Simulation summary

TiMgO2 [R-3m, #166] by HSE06 → total magnetic moment per formula unit 0.00 μB
PbPt2 [Fd-3m, #227] by r2SCAN+rVV10 → total magnetic moment per formula unit 0.00 μB
Rh2Si [Pnma, #62] by BLYP → total magnetic moment per formula unit 0.00 μB
TaMgO3 [P21/c, #14] by r²SCAN → total magnetic moment per formula unit 0.00 μB
TlLi6Sb [R-3m, #166] by r²SCAN → total magnetic moment per formula unit 0.00 μB
SnAg2TeS2 [Cmc21, #36] by HSE06+D3 → total magnetic moment per formula unit 0.00 μB
AcOF (actinium oxyfluoride) [R-3m, #166] by r²SCAN → total magnetic moment per formula unit 0.00 μB
VInCo2O6 [Cmcm, #63] by r²SCAN → total magnetic moment per formula unit 0.00 μB
Ba2MnO4 [Pnma] by r²SCAN → total magnetic moment per formula unit 0.00 μB
CrY2N [R-3m, #166] by HSE12s (remark: another spin order may be lower) → total magnetic moment per formula unit 3.29 μB
CuNa2P [Cmcm, #63] by r2SCAN+rVV10 → total magnetic moment per formula unit 0.00 μB
Tl2I2O3 [C2/m, #12] by r2SCAN+rVV10 → total magnetic moment per formula unit 0.00 μB
MnFe [P4/nmm] by r²SCAN → total magnetic moment per formula unit 0.00 μB
InCr2C [P63/mmc, #194] by r²SCAN (remark: doubtful: the run may have ended in a false, metastable or unconverged electronic or spin state; other calculations of this phase find no net moment) → total magnetic moment per formula unit 3.03 μB
Ce2AgBr8 [C2/m] by r2SCAN+rVV10 → total magnetic moment per formula unit 1.00 μB
Zr3Pt3Sb4 [I-43d] by r2SCAN+rVV10 → total magnetic moment per formula unit 0.00 μB